| Crystal | Space group | Functional | Unit cell volume [Å³] | Number of atoms in the cell | Volume per atom [Å³] |
|---|---|---|---|---|---|
| Rb<sub>2</sub>MnI<sub>4</sub> | I4/mmm, #139 | MACE-MPA-0 (machine-learned potential) | 630.5 | 14 | 45.04 |